[DFT (r2SCAN)] CsK2TlCl4 [P2/m]: softest optical mode frequency at q = 0 (negative if unstable) = 31.23 cm-1, mean clamped-ion dielectric constant = 2.635, zero-frequency electronic refractive index (directional average) = 1.623
[PET-MAD-S 1.6 (machine-learned potential)] orthorhombic Cu2SnTe3 [Cmc2_1, orthorhombic]: softest optical mode frequency at q = 0 (negative if unstable) = 35.34 cm-1
[optB88-vdW] NiSi2 [Fm-3m], +4.5% shear strain between [110] and [001]: softest optical mode frequency at q = 0 (negative if unstable) = 266.0 cm-1
[hybrid DFT (HSE06)] NiAs-type NbS, +1.5% biaxial strain in the (10-10) plane: softest optical mode frequency at q = 0 (negative if unstable) = 138.5 cm-1
[DFT (PBEsol)] YInSc2Al2N6 [Cm], +3% shear strain between [001] and [010]: softest optical mode frequency at q = 0 (negative if unstable) = 130.7 cm-1, mean clamped-ion dielectric constant = 8.578, zero-frequency electronic refractive index (directional average) = 2.929
[hybrid DFT (HSE06)] NaLi2BiCl6 [R3]: softest optical mode frequency at q = 0 (negative if unstable) = 65.52 cm-1
[DFT-LDA] rhombohedral Cd5SSe4 [R3m, rhombohedral]: softest optical mode frequency at q = 0 (negative if unstable) = 24.75 cm-1
[EAM (force field)] Ti2AgAl3 [R-3m] (remark: doubtful: it relaxed to a cell whose proportions differ from the given one's by over 8%): softest optical mode frequency at q = 0 (negative if unstable) = -70.72 cm-1
[optB88-vdW] rhombohedral graphite (C), +1.12% shear strain between [1-100] and [11-20]: softest optical mode frequency at q = 0 (negative if unstable) = 843.1 cm-1
[optB88-vdW] In3GaSe2S2 [R3m]: softest optical mode frequency at q = 0 (negative if unstable) = 18.34 cm-1
[DFT (r2SCAN)] trigonal TlCu3O2 [P-3m1, trigonal] (remark: doubtful: it relaxed to a cell whose proportions differ from the given one's by over 8%): softest optical mode frequency at q = 0 (negative if unstable) = 33.55 cm-1
[DFT (r2SCAN)] tetragonal Ag4Pd4Ge [I4/mmm, tetragonal], on the lattice of Cu4Ag4Ge: softest optical mode frequency at q = 0 (negative if unstable) = 98.73 cm-1
[HISS] BaSrAsI [R3m]: softest optical mode frequency at q = 0 (negative if unstable) = 53.89 cm-1
[SevenNet-0 (machine-learned potential)] tetragonal ZrNbN2 [P4/mmm, tetragonal]: softest optical mode frequency at q = 0 (negative if unstable) = -216.4 cm-1
[DFT (r2SCAN)] Ta8Ni3C [P422], on the lattice of Ta8Si3C: softest optical mode frequency at q = 0 (negative if unstable) = -225.2 cm-1
[HSE03] trigonal Ti2N [P-3m1, trigonal]: softest optical mode frequency at q = 0 (negative if unstable) = 206.4 cm-1
[DFT (r2SCAN)] Cu2HgSnS4 [I-42m], -2.4% uniaxial strain along [100]: softest optical mode frequency at q = 0 (negative if unstable) = 43.03 cm-1
[GAM] tetragonal LiAlS2 [P-4m2, tetragonal]: softest optical mode frequency at q = 0 (negative if unstable) = 150.4 cm-1, mean clamped-ion dielectric constant = 3.961, zero-frequency electronic refractive index (directional average) = 1.990, refractive index difference ne − no = -0.093
[DFT (PBEsol)] MgCd2BiClI2 [Pm]: softest optical mode frequency at q = 0 (negative if unstable) = 12.64 cm-1
[PET-OMAD-S+D3(BJ) (machine-learned potential)] rhombohedral MgBe4S2Se3 [R3m, rhombohedral]: softest optical mode frequency at q = 0 (negative if unstable) = 11.28 cm-1
[Stillinger-Weber (force field)] rhombohedral Cd4Zn3S5Te2 [R3m, rhombohedral]: softest optical mode frequency at q = 0 (negative if unstable) = 29.73 cm-1
[hybrid DFT (HSE06)] monoclinic NbNiPt [C2/c, monoclinic], +4.5% biaxial strain in the (001) plane: softest optical mode frequency at q = 0 (negative if unstable) = 79.57 cm-1
[hybrid DFT (HSE06)] orthorhombic TaPd5 [Cmmm, orthorhombic], +2.4% biaxial strain in the (010) plane, other dimensions held: softest optical mode frequency at q = 0 (negative if unstable) = 66.69 cm-1
[DFT (PBEsol)] tetragonal AgAu5In2 [I4/mmm, tetragonal]: softest optical mode frequency at q = 0 (negative if unstable) = 26.53 cm-1